Simulation summary

Valence-band holes in ordered ZnTe<sub>0.25</sub>Se<sub>0.75</sub> (P-43m, #215) was studied in HSE06 with spin–orbit coupling, where its S at carrier concentration 1e+18 cm⁻³ and T = 600 K equals 579 μV K⁻¹, its S at carrier concentration 1e+19 cm⁻³ and T = 600 K equals 382 μV K⁻¹, its S at carrier concentration 1e+20 cm⁻³ and T = 600 K equals 196 μV K⁻¹ and its S at carrier concentration 1e+21 cm⁻³ and T = 600 K equals 74 μV K⁻¹.